Calculated properties

| compound | space group | method | result |
|---|---|---|---|
| Ca6Pd5Ag | Cmmm | r2SCAN | Ca 3d contribution to N(EF) in states per eV per Ca atom 0.24; Pd 4d contribution to N(EF) in states per eV per Pd atom 0.10; Ag 4d contribution to N(EF) in states per eV per Ag atom 0.018 |
| MgPd3Sb | P2/m | r2SCAN | Pd 4d contribution to N(EF) in states per eV per Pd atom 0.23; Sb 5s contribution to N(EF) in states per eV per Sb atom 0.076; Sb 5p contribution to N(EF) in states per eV per Sb atom 0.47 |
| Rh2SbAs | Pmn21 | r2SCAN | Rh 4d contribution to N(EF) in states per eV per Rh atom 0.48; Sb 5s contribution to N(EF) in states per eV per Sb atom 0.054; Sb 5p contribution to N(EF) in states per eV per Sb atom 0.19; As 4s contribution to N(EF) in states per eV per As atom 0.077; As 4p contribution to N(EF) in states per eV per As atom 0.20 |
| CoSi4 | P3121 | r2SCAN | Co 3d contribution to N(EF) in states per eV per Co atom 0.31; Si 3p contribution to N(EF) in states per eV per Si atom 0.20 |
| Zr4FeAl | P4/mcc | r2SCAN | Zr 4d contribution to N(EF) in states per eV per Zr atom 1.02; Fe 3d contribution to N(EF) in states per eV per Fe atom 0.62; Al 3p contribution to N(EF) in states per eV per Al atom 0.42 |
| SrPtIn | P21/m | r2SCAN | Sr 4d contribution to N(EF) in states per eV per Sr atom 0.42; Pt 5d contribution to N(EF) in states per eV per Pt atom 0.24; In 5s contribution to N(EF) in states per eV per In atom 0.063; In 5p contribution to N(EF) in states per eV per In atom 0.72 |
| La5IrSi2 | Pnma | r2SCAN | La 5d contribution to N(EF) in states per eV per La atom 0.73; La 4f contribution to N(EF) in states per eV per La atom 0.074; Ir 5d contribution to N(EF) in states per eV per Ir atom 0.15; Si 3p contribution to N(EF) in states per eV per Si atom 0.19 |
| SrLaGe | Pnma | r2SCAN | Sr 4d contribution to N(EF) in states per eV per Sr atom 0.21; La 5d contribution to N(EF) in states per eV per La atom 0.37; La 4f contribution to N(EF) in states per eV per La atom 0.046; Ge 4s contribution to N(EF) in states per eV per Ge atom 0.012; Ge 4p contribution to N(EF) in states per eV per Ge atom 0.10 |
| Ni13ZnGe8 | P3121 | r2SCAN | Ni 3d contribution to N(EF) in states per eV per Ni atom 0.52; Zn 3d contribution to N(EF) in states per eV per Zn atom 0.010; Ge 4s contribution to N(EF) in states per eV per Ge atom 0.050; Ge 4p contribution to N(EF) in states per eV per Ge atom 0.27 |
| HfTiV2Ge2 | I4mm | r2SCAN | Hf 5d contribution to N(EF) in states per eV per Hf atom 0.36; Ti 3d contribution to N(EF) in states per eV per Ti atom 0.61; V 3d contribution to N(EF) in states per eV per V atom 0.53; Ge 4s contribution to N(EF) in states per eV per Ge atom 0.003; Ge 4p contribution to N(EF) in states per eV per Ge atom 0.092 |
| Sc3PdSe | Cmcm | r2SCAN | Sc 3d contribution to N(EF) in states per eV per Sc atom 0.81; Pd 4d contribution to N(EF) in states per eV per Pd atom 0.086; Se 4p contribution to N(EF) in states per eV per Se atom 0.029 |
| zirconium cobalt hydride (ZrCoH3) | Cmcm | r2SCAN | Zr 4d contribution to N(EF) in states per eV per Zr atom 0.50; Co 3d contribution to N(EF) in states per eV per Co atom 0.44; H 1s contribution to N(EF) in states per eV per H atom 0.008 |
| Ca2Zn3Ga4Ge | P-4m2 | r2SCAN | Ca 3d contribution to N(EF) in states per eV per Ca atom 0.22; Zn 3d contribution to N(EF) in states per eV per Zn atom 0.009; Ga 4s contribution to N(EF) in states per eV per Ga atom 0.028; Ga 4p contribution to N(EF) in states per eV per Ga atom 0.25; Ge 4s contribution to N(EF) in states per eV per Ge atom 0.061; Ge 4p contribution to N(EF) in states per eV per Ge atom 0.16 |
| BaPdZnSn2 | P4/nmm | r2SCAN | Ba 5d contribution to N(EF) in states per eV per Ba atom 0.38; Pd 4d contribution to N(EF) in states per eV per Pd atom 0.26; Zn 3d contribution to N(EF) in states per eV per Zn atom 0.009; Sn 5s contribution to N(EF) in states per eV per Sn atom 0.061; Sn 5p contribution to N(EF) in states per eV per Sn atom 0.51 |
| SrCaPd4Ge2 | P-6m2 | r2SCAN | Sr 4d contribution to N(EF) in states per eV per Sr atom 0.34; Ca 3d contribution to N(EF) in states per eV per Ca atom 0.25; Pd 4d contribution to N(EF) in states per eV per Pd atom 0.27; Ge 4s contribution to N(EF) in states per eV per Ge atom 0.040; Ge 4p contribution to N(EF) in states per eV per Ge atom 0.70 |
| Fe2MnAl | P4/mmm | r2SCAN | Fe 3d contribution to N(EF) in states per eV per Fe atom 0.64; Mn 3d contribution to N(EF) in states per eV per Mn atom 0.66; Al 3p contribution to N(EF) in states per eV per Al atom 0.20 |